crystal, symmetry, functional, remark, total magnetic moment [μB/formula unit]
HfZrVTe6, Cm, rVV10, another spin order may be lower, 1.63